According to r2SCAN meta-GGA, KScGe2O6 (C2/c) has a unit cell volume of 527.2 Å³ and a number of formula units Z of 4.
According to r2SCAN meta-GGA, Fe2Al9 (P21/c) has a unit cell volume (Z = 2) of 330.0 Å³ and a volume per atom of 15.00 Å³.